Computed values

P-type transport in ordered Sr0.75Ca0.25S [Cmmm, No. 65] was studied in HSE06 + SOC, where its Seebeck coefficient at 900 K (doping 1e+18 per cm³) equals 716 μV/K, its Seebeck coefficient at 900 K (doping 1e+19 per cm³) equals 518 μV/K, its Seebeck coefficient at 900 K (doping 1e+20 per cm³) equals 324 μV/K and its Seebeck coefficient at 900 K (doping 1e+21 per cm³) equals 153 μV/K. W6CoPtNi4 [Amm2, No. 38] ((100) biaxial strain, ε∥ = -4.5%, ε⊥ = 0) was studied in SevenNet-0 (machine-learned potential), where its energy relative to the unstrained cell equals 120.9 meV/atom and its mean in-plane stress, positive in tension equals -34.34 GPa. Within r2SCAN and r2SCAN+rVV10, Zn2TeSe [R3m] is found to have an electronic permittivity of 7.22, an ionic permittivity of 2.90, a refractive index of 2.69, a birefringence of 0.001, a reflectance below the gap of 0.209 and an electronic polarisability of 16.3 Å³ per formula unit. Pm-3m TmMg(110) on I41/amd HfSiO4(101) was studied in r2SCAN+rVV10 (remark: this method failed a lab check: work of separation), where its work of separation equals 2.05 J/m². Within r2SCAN+rVV10, Cu2SiS3(010) on Ba3MgNb2O9(11-20) is found to have a work of separation of 1.06 J/m², a shortest distance across of 1.64 Å and an interface dipole of 2.14 eV. SrV2PdS8 [P-3] was studied in r²SCAN, where its lowest optical phonon at the zone centre (negative if imaginary) equals 37.48 cm⁻¹. Bi3Te4 [Cmmm] was studied in r2SCAN+rVV10, where its resistivity times mean free path along worst axis equals 19.8 ×10⁻¹⁶ Ω m². Within r²SCAN, interstitial Ag in a-Al2MgO4 (mean across sites) (remark: the same calculation in HSE06 failed its lab check; a learned potential made the glass) is found to have a transition level above valence band (+2/+1) of -0.29 eV, a transition level above valence band (+1/0) of 3.30 eV, a transition level above valence band (0/-1) of 3.12 eV and a transition level above valence band (+1/-1) of 3.21 eV.